Calculated properties

- Rb2CdU2Se6 (space group C2/m, #12): r2SCAN+rVV10 energy above the ground-state hull 26 meV atom⁻¹, E_coh 4.23 eV/atom, total density of states (TDOS) at EF 0.24 per eV per atom, unrenormalised electronic heat capacity coefficient 6.2 mJ/(mol K²), crystal density 5.73 g/cm^3, formation energy per atom including spin-orbit coupling -1.397 eV/atom
- Pb2MgSe3 (space group P-3m1, #164): GGA-PBEsol absolute entropy at 298.15 K 271.02 J/(mol K)
- Ba8Pt2Ag3 (space group C2/m, #12): r²SCAN energy above the ground-state hull 64 meV atom⁻¹, E_coh 3.19 eV/atom, total density of states (TDOS) at EF 0.68 per eV per atom, unrenormalised electronic heat capacity coefficient 20.7 mJ/(mol K²), crystal density 5.13 g/cm^3, formation energy per atom including spin-orbit coupling -0.382 eV/atom
- NbAgZn2 (space group P4/mmm, #123): r²SCAN energy above the ground-state hull 86 meV atom⁻¹, E_coh 3.15 eV/atom, total density of states (TDOS) at EF 0.36 per eV per atom, unrenormalised electronic heat capacity coefficient 3.36 mJ/(mol K²), crystal density 8.77 g/cm^3
- ZrNi4Sn (space group F-43m, #216): r²SCAN phonon contribution to the entropy (T = 50 K) 21.6 J/(mol K), phonon contribution to the entropy (T = 100 K) 69.6 J/(mol K), phonon contribution to the entropy (T = 200 K) 148.8 J/(mol K), phonon contribution to the entropy (T = 298 K) 203.4 J/(mol K), phonon contribution to the entropy (T = 600 K) 304.2 J/(mol K), phonon contribution to the entropy (T = 1000 K) 379.8 J/(mol K)
- In2Al2PBi3 (space group P-4m2, #115): GGA-PBEsol lowest optical phonon frequency at Γ (imaginary shown as negative) 26.41 cm^-1, isotropically averaged linear thermal expansion coefficient (TEC) at 300 K 4.871 ppm/K, macroscopic Grüneisen parameter at 300 K 0.533, heat capacity Cp at 300 K 188.32 J/(mol K), absolute entropy at 298.15 K 325.20 J/(mol K)
- TiVPtZn (space group F-43m, #216): r²SCAN energy above the ground-state hull 0.0 meV atom⁻¹, E_coh 4.78 eV/atom, total density of states (TDOS) at EF 0.02 per eV per atom, unrenormalised electronic heat capacity coefficient 0.20 mJ/(mol K²), crystal density 10.17 g/cm^3, formation energy per atom including spin-orbit coupling -0.645 eV/atom
- Sc6P3SeS2 (space group C2/m, #12): r²SCAN energy above the ground-state hull 9 meV atom⁻¹, E_coh 5.48 eV/atom, total density of states (TDOS) at EF 0.37 per eV per atom, unrenormalised electronic heat capacity coefficient 10.3 mJ/(mol K²), crystal density 3.73 g/cm^3